compound	space group	method	result
Hf2PdRu	Fm-3m, No. 225	r2SCAN meta-GGA	convex hull distance ΔE_hull 89 meV/atom; cohesive energy E_c 6.46 eV per atom; density of states at the Fermi level 0.71 per eV per atom; unenhanced Sommerfeld coefficient γ 6.68 mJ/(mol K²); crystallographic density D_x 13.4 g/cc; SOC-corrected formation energy -0.691 eV per atom
InPd4Sc2Zn	R-3m, No. 166	r2SCAN meta-GGA	convex hull distance ΔE_hull 14 meV/atom; cohesive energy E_c 4.37 eV per atom; density of states at the Fermi level 0.51 per eV per atom; unenhanced Sommerfeld coefficient γ 9.52 mJ/(mol K²); crystallographic density D_x 8.70 g/cc
Ir5Zn	P4/mmm, No. 123	r2SCAN meta-GGA	convex hull distance ΔE_hull 38 meV/atom; cohesive energy E_c 6.22 eV per atom; density of states at the Fermi level 0.90 per eV per atom; unenhanced Sommerfeld coefficient γ 12.72 mJ/(mol K²); crystallographic density D_x 20.15 g/cc; SOC-corrected formation energy -0.048 eV per atom
AcORuSb	P4/nmm, No. 129	r2SCAN meta-GGA	convex hull distance ΔE_hull 2 meV/atom; cohesive energy E_c 5.68 eV per atom; density of states at the Fermi level 0.24 per eV per atom; unenhanced Sommerfeld coefficient γ 2.24 mJ/(mol K²); crystallographic density D_x 8.98 g/cc; SOC-corrected formation energy -1.875 eV per atom
CuLi2O4Rh	P2/m, No. 10	r2SCAN+U	convex hull distance ΔE_hull 26 meV/atom; density of states at the Fermi level 0.32 per eV per atom; unenhanced Sommerfeld coefficient γ 5.92 mJ/(mol K²); crystallographic density D_x 5.46 g/cc
ordered Zr2.5Ti2.5Ge3	Amm2, No. 38	r2SCAN meta-GGA	convex hull distance ΔE_hull 12 meV/atom; cohesive energy E_c 5.54 eV per atom; density of states at the Fermi level 0.49 per eV per atom; unenhanced Sommerfeld coefficient γ 9.28 mJ/(mol K²); crystallographic density D_x 6.60 g/cc
NiPt6W	I4/mmm, No. 139	r2SCAN meta-GGA	convex hull distance ΔE_hull 38 meV/atom; cohesive energy E_c 6.02 eV per atom; density of states at the Fermi level 0.67 per eV per atom; unenhanced Sommerfeld coefficient γ 12.56 mJ/(mol K²); crystallographic density D_x 19.87 g/cc; SOC-corrected formation energy -0.172 eV per atom
Pd6SbZr	P4/mmm, No. 123	r2SCAN meta-GGA	convex hull distance ΔE_hull 50 meV/atom; cohesive energy E_c 4.69 eV per atom; density of states at the Fermi level 0.49 per eV per atom; unenhanced Sommerfeld coefficient γ 9.28 mJ/(mol K²); crystallographic density D_x 10.96 g/cc; SOC-corrected formation energy -0.583 eV per atom